Q: What does r2SCAN give for intermetallic LaPd$_2$Al$_3$ (P6/mmm)?
A: The bulk resistivity at room temperature is 16.0 μΩ-cm.

Q: What does PBEsol give for Nd$_2$Ni$_7$P$_4$ (neodymium nickel phosphide) (Pmn2$_1$)?
A: The bulk resistivity at room temperature is 93.0 μΩ-cm.

In experiments on unstrained Hf (hcp, P63/mmc), the resistivity is 33.7 μΩ cm (298 K, commercially pure, 0.2-3% Zr).
Q: What does r2SCAN give for hcp Hf (P6$_3$/mmc) (under biaxial strain of -1% in the (10$\bar{1}$0) plane)?
A: The bulk resistivity at room temperature is 27.1 μΩ-cm.

Task: estimate the r2SCAN result for ErCuSb$_2$ (erbium copper antimonide) (P4/nmm).
Answer: bulk resistivity at room temperature 20.0 μΩ-cm

Q: What does PBEsol give for SrRhSi$_6$ (strontium rhodium silicide) (P4/mmm)?
A: The bulk resistivity at room temperature is 15.9 μΩ-cm.

Q: What does PBEsol with spin–orbit coupling give for intermetallic MgPdAu$_2$ (P4/mmm)?
A: The bulk resistivity at room temperature is 6.6 μΩ-cm.

Task: estimate the r2SCAN result for Sc3NiGa3Si2 (P-62m).
Answer: bulk resistivity at room temperature 32.0 μΩ-cm

Task: estimate the r2SCAN result for ZrAuZn2 (F-43m).
Answer: bulk resistivity at room temperature 44.7 μΩ-cm